Calculated properties

Crystal	Space group	Method	Result
LaFe2GeP	I4mm	r²SCAN	mean Bader basin volume (La) 21.1 Å³; mean Bader basin volume (Fe) 12.7 Å³; mean Bader basin volume (Ge) 20.5 Å³; mean Bader basin volume (P) 19.6 Å³
cubic RbNa$_{3}$Ca$_{4}$Br$_{12}$	Im$\bar{3}$	r²SCAN+rVV10	mean Bader basin volume (Rb) 30.3 Å³; mean Bader basin volume (Na) 11.1 Å³; mean Bader basin volume (Ca) 13.5 Å³; mean Bader basin volume (Br) 42.5 Å³
orthorhombic CaAg$_{4}$Ge$_{2}$	Cmmm	r²SCAN	mean Bader basin volume (Ca) 14.6 Å³; mean Bader basin volume (Ag) 19.5 Å³; mean Bader basin volume (Ge) 22.0 Å³
InS	Immm	r²SCAN+rVV10	mean Bader basin volume (In) 22.3 Å³; mean Bader basin volume (S) 29.3 Å³
orthorhombic Li$_{8}$P$_{2}$Se	Immm	r²SCAN	mean Bader basin volume (Li) 3.6 Å³; mean Bader basin volume (P) 43.6 Å³; mean Bader basin volume (Se) 42.6 Å³
rhombohedral Na$_{4}$CeIn$_{3}$S$_{8}$	R$\bar{3}$m	r²SCAN	mean Bader basin volume (Na) 9.4 Å³; mean Bader basin volume (Ce) 19.3 Å³; mean Bader basin volume (In) 15.5 Å³; mean Bader basin volume (S) 31.0 Å³
monoclinic La$_{6}$C$_{2}$NS$_{3}$	C2/m	r²SCAN	mean Bader basin volume (La) 21.6 Å³; mean Bader basin volume (C) 21.5 Å³; mean Bader basin volume (N) 18.7 Å³; mean Bader basin volume (S) 28.2 Å³
orthorhombic Cs$_{2}$Fe$_{2}$P$_{3}$O$_{8}$F$_{7}$	Aea2	r²SCAN+U	mean Bader basin volume (Cs) 37.0 Å³; mean Bader basin volume (Fe) 7.4 Å³; mean Bader basin volume (P) 2.9 Å³; mean Bader basin volume (O) 16.9 Å³; mean Bader basin volume (F) 15.9 Å³
orthorhombic Rh$_{4}$Pd	Immm	r²SCAN	mean Bader basin volume (Rh) 13.9 Å³; mean Bader basin volume (Pd) 14.0 Å³
hexagonal CsF$_{5}$	P6$_{3}$/mmc	r²SCAN	mean Bader basin volume (Cs) 34.6 Å³; mean Bader basin volume (F) 15.8 Å³
orthorhombic KCu$_{2}$TaS$_{4}$	Ama2	r²SCAN	mean Bader basin volume (K) 23.7 Å³; mean Bader basin volume (Cu) 13.8 Å³; mean Bader basin volume (Ta) 13.9 Å³; mean Bader basin volume (S) 31.1 Å³
elpasolite Cs$_{2}$NaYF$_{6}$	Fm$\bar{3}$m	r²SCAN	mean Bader basin volume (Cs) 32.7 Å³; mean Bader basin volume (Na) 8.3 Å³; mean Bader basin volume (Y) 12.0 Å³; mean Bader basin volume (F) 16.3 Å³